crystal; space group; theory; remark; result
orthorhombic TaTiCo6; Pmm2; PBEsol+DMFT; -; electronic specific heat coefficient 65.752 mJ/(mol K²)
Ta4Nb4V; I4/mmm; r²SCAN; -; "energy above hull (E_hull) 28 meV/atom; cohesive energy 6.91 eV atom⁻¹; total density of states (TDOS) at EF 1.09 per eV per atom; unrenormalized Sommerfeld coefficient γ0 23.04 mJ/(mol K²); theoretical density 11.97 g/cc; energy of formation including the spin-orbit interaction -0.003 eV atom⁻¹"
Ca3NiCu2; Pnma; r²SCAN; -; "energy above hull (E_hull) 26 meV/atom; cohesive energy 3.20 eV atom⁻¹; total density of states (TDOS) at EF 0.54 per eV per atom; unrenormalized Sommerfeld coefficient γ0 7.68 mJ/(mol K²); theoretical density 3.64 g/cc"
tetragonal CaNiGe; I41md; r²SCAN; -; "energy above hull (E_hull) 48 meV/atom; cohesive energy 4.08 eV atom⁻¹; total density of states (TDOS) at EF 0.51 per eV per atom; unrenormalized Sommerfeld coefficient γ0 3.63 mJ/(mol K²); theoretical density 4.83 g/cc"
monoclinic Ca8PdAg2; Cm; r²SCAN; -; "energy above hull (E_hull) 77 meV/atom; cohesive energy 2.62 eV atom⁻¹; total density of states (TDOS) at EF 0.70 per eV per atom; unrenormalized Sommerfeld coefficient γ0 18.0 mJ/(mol K²); theoretical density 2.91 g/cc"
cubic YTh3P4; Pm-3m; r²SCAN; -; "energy above hull (E_hull) 6 meV/atom; cohesive energy 6.21 eV atom⁻¹; total density of states (TDOS) at EF 0.45 per eV per atom; unrenormalized Sommerfeld coefficient γ0 8.56 mJ/(mol K²); theoretical density 7.61 g/cc; energy of formation including the spin-orbit interaction -1.773 eV atom⁻¹"
trigonal Co3SiGe2; P-3m1; PBEsol+DMFT; -; electronic specific heat coefficient 25.038 mJ/(mol K²)
orthorhombic Zr3N2; Immm; r²SCAN; -; "energy above hull (E_hull) 9 meV/atom; cohesive energy 6.93 eV atom⁻¹; total density of states (TDOS) at EF 0.39 per eV per atom; unrenormalized Sommerfeld coefficient γ0 4.60 mJ/(mol K²); theoretical density 6.84 g/cc"
TiTaMo2; Fm-3m; r²SCAN; -; "energy above hull (E_hull) 56 meV/atom; cohesive energy 6.08 eV atom⁻¹; total density of states (TDOS) at EF 1.19 per eV per atom; unrenormalized Sommerfeld coefficient γ0 11.24 mJ/(mol K²); theoretical density 10.79 g/cc; energy of formation including the spin-orbit interaction -0.106 eV atom⁻¹"
tetragonal Mg4Ir3Cu; I4/mmm; r²SCAN; -; "energy above hull (E_hull) 56 meV/atom; cohesive energy 4.30 eV atom⁻¹; total density of states (TDOS) at EF 0.42 per eV per atom; unrenormalized Sommerfeld coefficient γ0 7.92 mJ/(mol K²); theoretical density 10.36 g/cc; energy of formation including the spin-orbit interaction -0.268 eV atom⁻¹"
trigonal Li3DySb2; P-3m1; r²SCAN; 4f levels left out; "energy above hull (E_hull) 0.0 meV/atom; total density of states (TDOS) at EF 0.012 per eV per atom; unrenormalized Sommerfeld coefficient γ0 0.18 mJ/(mol K²); theoretical density 5.57 g/cc; energy of formation including the spin-orbit interaction -0.968 eV atom⁻¹"
rhombohedral ordered Ba0.5Ca0.5F; R-3m; r²SCAN; -; "Cv(50 K) 15.0 J/(mol K); Cv(100 K) 31.2 J/(mol K); Cv(200 K) 43.4 J/(mol K); Cv(298 K) 46.8 J/(mol K); Cv(600 K) 49.0 J/(mol K); Cv(1000 K) 49.6 J/(mol K)"